Ti3O5 (Cmc2_1)
functional: r²SCAN+U
calculated density: 3.92 g/cc
energy relative to the most stable decomposition products: -11 meV/atom
lab value: Ti3O5 (β): density 4.29 g/cm³

BeHF (P2_1/c)
functional: r²SCAN+rVV10
calculated density: 1.67 g/cc
energy relative to the most stable decomposition products: 69 meV/atom
cohesive energy: 4.10 eV atom⁻¹

LiCa (Pm-3m)
functional: PBEsol
calculated density: 1.28 g/cc
electronic DOS g(EF): 0.93 per eV per atom

Tl2ZnF8 (C2/m)
functional: r²SCAN+rVV10
calculated density: 7.28 g/cc
energy relative to the most stable decomposition products: 26 meV/atom
cohesive energy: 3.41 eV atom⁻¹

ScNbNi2P2 (P2_1/m)
functional: r2SCAN
calculated density: 6.60 g/cc
energy relative to the most stable decomposition products: 16 meV/atom
cohesive energy: 5.50 eV atom⁻¹
electronic DOS g(EF): 0.24 per eV per atom

Fe2O3 (C2/m)
functional: r²SCAN+U
calculated density: 4.78 g/cc
energy relative to the most stable decomposition products: 45 meV/atom
lab value: Fe2O3 (hematite, R-3c): density 5.25 g/cm³

La4Ru3 (I-43d), spin-unpolarized
functional: PBE
calculated density: 8.12 g/cc
cohesive energy: 5.41 eV atom⁻¹
electronic DOS g(EF): 0.33 per eV per atom

NaMgFeAs2 (P3m1)
functional: r2SCAN
calculated density: 3.81 g/cc
energy relative to the most stable decomposition products: 107 meV/atom
cohesive energy: 3.05 eV atom⁻¹

MnCo3NiAl3 (R-3m)
functional: PBE
calculated density: 6.56 g/cc
energy relative to the most stable decomposition products: 13 meV/atom
cohesive energy: 4.73 eV atom⁻¹
electronic DOS g(EF): 0.45 per eV per atom

La2WO6 (I-42m)
functional: r2SCAN
calculated density: 6.18 g/cc
energy relative to the most stable decomposition products: 105 meV/atom
cohesive energy: 6.82 eV atom⁻¹

GdNb2BeB5 (P6_3/mmc)
functional: r2SCAN
calculated density: 7.20 g/cc
energy relative to the most stable decomposition products: 10 meV/atom
cohesive energy: 6.46 eV atom⁻¹
electronic DOS g(EF): 0.14 per eV per atom

K2ZnO2 (Ibam)
functional: PBE
calculated density: 3.32 g/cc
energy relative to the most stable decomposition products: 23 meV/atom
cohesive energy: 3.12 eV atom⁻¹
lab value: density 3.36 g/cm³ (orthorhombic)

MgMn3Sb2 (P4/nmm)
functional: r2SCAN
calculated density: 6.02 g/cc
energy relative to the most stable decomposition products: 22 meV/atom
cohesive energy: 2.98 eV atom⁻¹
electronic DOS g(EF): 0.31 per eV per atom

RbLiSb2O6 (R-3)
functional: r²SCAN+rVV10
calculated density: 4.95 g/cc
energy relative to the most stable decomposition products: 65 meV/atom
cohesive energy: 4.30 eV atom⁻¹

BaPdAl (I4_1md)
functional: r2SCAN
calculated density: 5.44 g/cc
energy relative to the most stable decomposition products: 125 meV/atom
cohesive energy: 3.76 eV atom⁻¹
electronic DOS g(EF): 0.71 per eV per atom

MnSiF6 (P312)
functional: r²SCAN+U
calculated density: 3.62 g/cc
energy relative to the most stable decomposition products: 13 meV/atom

K3PrO3 (C2/m)
functional: r2SCAN
calculated density: 3.19 g/cc

PdBe2 (P6_3/mmc)
functional: r2SCAN
calculated density: 6.91 g/cc
energy relative to the most stable decomposition products: 34 meV/atom
cohesive energy: 4.31 eV atom⁻¹
electronic DOS g(EF): 0.27 per eV per atom

Ti6InPb (Fm-3m), spin-unpolarized
functional: r2SCAN
calculated density: 6.95 g/cc
cohesive energy: 4.28 eV atom⁻¹
electronic DOS g(EF): 0.88 per eV per atom

NbI3 (P6_3/mcm)
functional: r²SCAN+rVV10
calculated density: 5.41 g/cc
energy relative to the most stable decomposition products: 51 meV/atom
cohesive energy: 3.36 eV atom⁻¹
electronic DOS g(EF): 0.62 per eV per atom

Cs2KMoF6 (Fm-3m)
functional: r2SCAN
calculated density: 4.39 g/cc
energy relative to the most stable decomposition products: -59 meV/atom
cohesive energy: 4.26 eV atom⁻¹
lab value: density 4.32 g/cm³ (elpasolite, powder)

Mn5F16 (P-1)
functional: r²SCAN+U
calculated density: 3.51 g/cc
energy relative to the most stable decomposition products: 62 meV/atom

Na2BaWO5 (Ama2)
functional: r2SCAN
calculated density: 5.21 g/cc
energy relative to the most stable decomposition products: 68 meV/atom
cohesive energy: 5.39 eV atom⁻¹

K3As7 (P1)
functional: r²SCAN+rVV10
calculated density: 3.27 g/cc
energy relative to the most stable decomposition products: 54 meV/atom
cohesive energy: 2.81 eV atom⁻¹

Cs2AgSbF6 (R3m)
functional: r²SCAN+rVV10
calculated density: 5.22 g/cc
energy relative to the most stable decomposition products: 131 meV/atom
cohesive energy: 3.75 eV atom⁻¹

TlCdVO4 (Cc)
functional: LDA
calculated density: 6.16 g/cc

TaPdTe5 (Cmcm)
functional: r²SCAN+rVV10
calculated density: 7.81 g/cc
energy relative to the most stable decomposition products: -11 meV/atom
cohesive energy: 3.98 eV atom⁻¹
electronic DOS g(EF): 0.24 per eV per atom

MgRu6P4 (P-6m2)
functional: r²SCAN+rVV10
calculated density: 8.45 g/cc
energy relative to the most stable decomposition products: -12 meV/atom
cohesive energy: 5.71 eV atom⁻¹
electronic DOS g(EF): 0.38 per eV per atom

Na3CrO4 (I-42m)
functional: r2SCAN
calculated density: 2.64 g/cc
cohesive energy: 4.23 eV atom⁻¹

CsPdAgAs2 (P2_1/m)
functional: r2SCAN
calculated density: 5.28 g/cc
cohesive energy: 2.94 eV atom⁻¹
electronic DOS g(EF): 0.08 per eV per atom

Ba4CdSi6 (P-6m2)
functional: PBE
calculated density: 4.31 g/cc
energy relative to the most stable decomposition products: 31 meV/atom
cohesive energy: 3.61 eV atom⁻¹
electronic DOS g(EF): 0.38 per eV per atom

GdPtSb (P6_3mc)
functional: r2SCAN
calculated density: 11.46 g/cc
energy relative to the most stable decomposition products: 90 meV/atom
cohesive energy: 5.29 eV atom⁻¹
electronic DOS g(EF): 0.10 per eV per atom